Computed values

formula	symmetry	functional	remark	result
NaPbLuF6	P3, No. 143	PBE0	-	magnetic moment per formula unit 0.00 μB
Mo2C8O2NCl2F2	Amm2, No. 38	r²SCAN+rVV10	-	total magnetic moment 0.00 μB/formula unit
rhombohedral aluminum carbide	-	HSE06+D3	-	magnetic moment 0.00 μB/formula unit
KRuO3	P21/m, No. 11	PBEsol	another spin order may be lower	net moment per formula unit 0.78 μB
ZrCoNi2P	Pmm2	r²SCAN+rVV10	the magnetic order is undecided	net moment 2.54 μB per formula unit
FeCo5Ge3	P63/mcm	WC	-	magnetic moment 4.38 μB/formula unit
CsAgO	I4/mmm, No. 139	PBE	-	net moment per formula unit 0.00 μB
CsHf3ZrN5	R3m	r²SCAN+rVV10	-	magnetic moment 0.00 μB per formula unit
8H-Ba2CrTaO6	-	r2SCAN	-	total spin moment per formula unit 0.00 μB
MgRhIr2Zn6	Cmmm, No. 65	r2SCAN	-	net moment 0.00 μB/formula unit
Cu2W2O7	C2/m, No. 12	HSE06	-	magnetic moment 0.00 μB/formula unit
Co8Ni23Ru	P4/mmm	r2SCAN	the magnetic order is undecided	total magnetic moment 33.75 μB per formula unit
Fe2Ir2Pd3	R3m	HSEsol	another spin order may be lower	magnetic moment 8.75 μB per formula unit
Y3Cu2Ga	P-3m1, No. 164	r2SCAN	-	total magnetic moment per formula unit 0.00 μB
BaSn	Cmcm, No. 63	r2SCAN	-	magnetic moment 0.00 μB per formula unit
Ca2BiScO6	P21/c, No. 14	PBEsol	-	total spin moment per formula unit 0.00 μB
Ru5CoSi2Ge	Amm2, No. 38	PBEsol	another spin order may be lower	magnetic moment 1.64 μB per formula unit
Bi3Te2S2	C2/m, No. 12	r²SCAN+rVV10	-	total magnetic moment per formula unit 0.00 μB
Fe3Co3Ni2	Pmmm, No. 47	PBEsol	-	total spin moment 13.35 μB per formula unit
Tl4RaSe7	Pmn21, No. 31	r²SCAN+rVV10	-	magnetic moment per formula unit 0.00 μB
MnIn	P4/mmm, No. 123	PBEsol	other calculations of this phase find no net moment	magnetic moment 2.77 μB per formula unit
Ce2Ho3Pa3O16	P-4m2	HSE06	4f moments left out	total spin moment 0.00 μB/formula unit
FeRuRhGe	F-43m, No. 216	MS-PBEl	-	total magnetic moment 4.45 μB per formula unit
NiCu	Pm-3m, No. 221	PBEsol+SOC	-	net moment 0.18 μB per formula unit